Compound, Symmetry, Functional, Result, observed
CrMoO6V, P42nm, r2SCAN+U shifted to the HSE06 gap, n⊥c (λ = 589 nm) 4.03; index of refraction along c at a wavelength of 589 nm 3.15, -
CuK2O7P2, P-421m, r2SCAN shifted to the HSE06 gap, n⊥c (λ = 589 nm) 1.62; index of refraction along c at a wavelength of 589 nm 1.54, -
AgMnO8S2, C2/m, r2SCAN+U shifted to the HSE06 gap, principal refractive index at 589 nm (12° from b) 1.96; refractive index at 589 nm at 42° to the c axis 2.85; refractive index at 589 nm in a direction 39° from the a axis 3.76, -
ErLuAg2O4, P-3m1, r2SCAN shifted to the HSE06 gap, n⊥c (λ = 589 nm) 2.18; index of refraction along c at a wavelength of 589 nm 2.09, -
FMoO4Tb, P21/c, r2SCAN shifted to the HSE06 gap, refractive index at 589 nm at 28° to the c axis 1.95; refractive index at 589 nm in a direction 51° from the a axis 2.01; b-axis refractive index at 589 nm 2.02, -
AgCuO8Re2, C2/m, r2SCAN+rVV10 shifted to the HSE06 gap, refractive index at 589 nm at 17° to the c axis 2.32; refractive index at 589 nm in a direction 38° from the a axis 2.67; b-axis refractive index at 589 nm 3.08, -
AlFeLi2O4, Pc, r2SCAN+U shifted to the HSE06 gap, "refractive index (589 nm, nearly ⊥ ab plane) 1.76; b-axis refractive index at 589 nm 1.78; refractive index at 589 nm in a direction 3° from the a axis 1.78", -
tetragonal BiOCl, P4/nmm, r2SCAN shifted to the HSE06 gap with spin–orbit coupling, n⊥c (λ = 589 nm) 2.58; index of refraction along c at a wavelength of 589 nm 2.36, "refractive index 2.15 (bismoclite, at 589 nm, in the basal plane), refractive index 2.15 (at 589 nm, 298 K)"
O6Sc2W, P42/mnm, r2SCAN shifted to the HSE06 gap, n⊥c (λ = 589 nm) 2.24; index of refraction along c at a wavelength of 589 nm 2.33, -
MgInGaTe4, I-4, r2SCAN shifted to the HSE06 gap with spin–orbit coupling, n⊥c (λ = 589 nm) 3.33; index of refraction along c at a wavelength of 589 nm 3.29, -
Al2HgSe3Te, P1, r2SCAN+rVV10 shifted to the HSE06 gap, principal refractive index at 589 nm (63° from b) 2.82; refractive index at 589 nm at 20° to the c axis 2.88; refractive index at 589 nm in a direction 43° from the a axis 3.00, -
LiNa4O6Re, C2/m, r2SCAN shifted to the HSE06 gap, b-axis refractive index at 589 nm 2.07; refractive index at 589 nm in a direction 56° from the a axis 2.09; refractive index at 589 nm at 30° to the c axis 2.15, -
ErN3O9, P21/c, r2SCAN+rVV10 shifted to the HSE06 gap, b-axis refractive index at 589 nm 1.68; refractive index at 589 nm in a direction 36° from the a axis 1.69; refractive index at 589 nm at 39° to the c axis 1.81, -
Ba3Se9Ta2, P21/c, r2SCAN+rVV10 shifted to the HSE06 gap, refractive index at 589 nm in a direction 25° from the a axis 3.25; b-axis refractive index at 589 nm 3.45; refractive index at 589 nm at 32° to the c axis 4.00, -
BGaH5NO9P2, P21/c, r2SCAN shifted to the HSE06 gap, b-axis refractive index at 589 nm 1.58; refractive index at 589 nm in a direction 27° from the a axis 1.58; refractive index at 589 nm at 13° to the c axis 1.59, -
C15H12N4O4, P-1, r2SCAN+rVV10 shifted to the HSE06 gap, refractive index at 589 nm at 36° to the c axis 1.52; principal refractive index at 589 nm (15° from b) 2.01; refractive index at 589 nm in a direction 49° from the a axis 2.10, -
Na2Mn2(C2O4)3·2H2O, P21/c, r2SCAN+U+rVV10 shifted to the HSE06 gap, refractive index at 589 nm at 9° to the c axis 1.51; b-axis refractive index at 589 nm 1.63; RI at 589 nm (almost normal to the bc plane) 1.65, -
Ba3CaO6Pd, R-3c, r2SCAN shifted to the HSE06 gap, n⊥c (λ = 589 nm) 2.21; index of refraction along c at a wavelength of 589 nm 2.29, -
BaSrMnTe3, Pnma, r2SCAN+rVV10 shifted to the HSE06 gap, na(589 nm) 2.78; b-axis refractive index at 589 nm 2.83; index of refraction along c at a wavelength of 589 nm 2.80, -
AlBi2CuS5, Cmc21, r2SCAN shifted to the HSE06 gap, na(589 nm) 3.41; b-axis refractive index at 589 nm 3.34; index of refraction along c at a wavelength of 589 nm 3.55, -
Al3FO4, Cc, r2SCAN shifted to the HSE06 gap, refractive index at 589 nm at 15° to the c axis 1.64; refractive index at 589 nm in a direction 35° from the a axis 1.66; b-axis refractive index at 589 nm 1.66, -
BiNaPaS4, Imma, r2SCAN+rVV10 shifted to the HSE06 gap, na(589 nm) 2.53; b-axis refractive index at 589 nm 2.49; index of refraction along c at a wavelength of 589 nm 2.51, -
Ac2H2TeSe, P-3m1, r2SCAN shifted to the HSE06 gap, n⊥c (λ = 589 nm) 2.74; index of refraction along c at a wavelength of 589 nm 2.78, -
C14H19NO4S, P21, r2SCAN+rVV10 shifted to the HSE06 gap, refractive index at 589 nm at 27° to the c axis 1.67; b-axis refractive index at 589 nm 1.73; refractive index at 589 nm in a direction 23° from the a axis 1.77, -
As2CdFr4, R-3m, r2SCAN+rVV10 shifted to the HSE06 gap, n⊥c (λ = 589 nm) 2.96; index of refraction along c at a wavelength of 589 nm 3.56, -
Rb5AuO2Se, P4/mmm, r2SCAN+rVV10 shifted to the HSE06 gap, n⊥c (λ = 589 nm) 1.80; index of refraction along c at a wavelength of 589 nm 1.94, -
As2Ba6Br3Rh, C2/m, r2SCAN+rVV10 shifted to the HSE06 gap, refractive index n for 589 nm light polarised normal to (001) 3.26; na(589 nm) 3.83; b-axis refractive index at 589 nm 3.95, -
H2NpO6Y, P-1, r2SCAN shifted to the HSE06 gap, refractive index at 589 nm at 58° to the c axis 1.82; refractive index at 589 nm in a direction 24° from the a axis 2.11; principal refractive index at 589 nm (53° from b) 2.13, -
C12H15NOS, P-1, r2SCAN+rVV10 shifted to the HSE06 gap, "n(589 nm, E nearly ⊥ ac) 1.66; refractive index at 589 nm at 21° to the c axis 1.94; refractive index at 589 nm in a direction 37° from the a axis 2.15", -
Cl6LaU, P-6, r2SCAN+U shifted to the HSE06 gap, n⊥c (λ = 589 nm) 1.91; index of refraction along c at a wavelength of 589 nm 1.96, -
C14H18Ag2I4N2, P-1, r2SCAN+rVV10 shifted to the HSE06 gap, principal refractive index at 589 nm (31° from b) 1.89; refractive index at 589 nm at 11° to the c axis 2.01; refractive index at 589 nm in a direction 51° from the a axis 2.09, -
O6Si2Ti, Pbca, r2SCAN shifted to the HSE06 gap, na(589 nm) 1.80; b-axis refractive index at 589 nm 1.88; index of refraction along c at a wavelength of 589 nm 1.84, -